Simulation summary

With DFT (r2SCAN), we obtain for triclinic PbScF7 (P-1, triclinic) a volume of the unit cell of 248.8 Å³ and a number of formula units Z of 2. Calculations on Hg3Zn3Se3TeS2 (P31m) with PET-OMAD-S (machine-learned potential) yield a volume of the unit cell (Z = 1) of 300.9 Å³. Calculations on orthorhombic RhPd3 (Pmmn, orthorhombic) with HSEsol (remark: doubtful) yield a volume of the unit cell (8 atoms) of 114.8 Å³ and a volume per atom of 14.35 Å³. Calculations on hexagonal dinickel silicide (Ni2Si) (P-62m, hexagonal) with DFT (r2SCAN) yield a volume of the unit cell of 96.48 Å³, a number of atoms in the cell of 9 and a volume per atom of 10.72 Å³. With DFT (PBE), we obtain for cubic SrTl (Pm-3m, cubic) a volume of the unit cell (Z = 1) of 69.48 Å³. Calculations on HfZr3In2 (P-3m1) with optB88-vdW yield a volume of the unit cell of 133.9 Å³, a number of atoms in the cell of 6 and a volume per atom of 22.31 Å³. Calculations on rhombohedral In7As6Sb (R3m, rhombohedral) with GFN1-xTB (tight binding) yield a volume of the unit cell (hexagonal axes, Z = 3) of 1220 Å³. With MACE-MPA-0 (machine-learned potential), we obtain for hexagonal YbAu3B2 (P6/mmm, hexagonal) (remark: doubtful: it relaxed to a cell whose proportions differ from the given one's by over 8%) a volume of the unit cell of 96.52 Å³ and a number of atoms in the cell of 6.